DFT results

MACE-MPA-0 (machine-learned potential) run on SnPb3Te3S in P4/mmm, no. 123 finished: volume of the conventional unit cell (8 atoms) = 264.8 Å³
r²SCAN run on Pt2CoO6 in P-31m, no. 162 finished: volume of the conventional unit cell = 94.27 Å³, number of formula units Z = 1, volume per atom = 10.47 Å³
TM run on YNbS4 in I41/a finished: volume of the conventional unit cell (Z = 4) = 540.1 Å³, volume per atom = 22.50 Å³
rev-vdW-DF2 run on LaAg2Al2 in I4/mmm finished: volume of the conventional unit cell = 217.1 Å³, number of formula units Z = 2, volume per atom = 21.71 Å³
r²SCAN run on ZnV2Zr3 in P4/mmm, no. 123 (remark: not the ground state; doubtful) finished: volume of the conventional unit cell (6 atoms) = 109.6 Å³
r²SCAN run on ZnCdMg4N4 in R-3m, no. 166 finished: volume of the conventional unit cell (hexagonal axes) = 427.5 Å³, number of formula units Z = 3
vdW-DF3-opt2 run on PbSn2Si5 in Cm, no. 8 finished: volume of the conventional unit cell (16 atoms) = 414.4 Å³, volume per atom = 25.90 Å³
PET-OMat-S (machine-learned potential) run on SrS2 in I4/mcm, no. 140 finished: volume of the conventional unit cell = 292.1 Å³, number of atoms in the cell = 12